{"formula": "Cu2ZnMnTe4", "sg": "I-42m, #121", "xc": "phonons alone in PBEsol, with the spins held in order, at 300 K", "phonon contribution to the electrical resistivity at 300 K [uOhm cm]": 88.51, "electronic mean free path ℓ (300 K, phonon scattering only) [nm]": 4.56}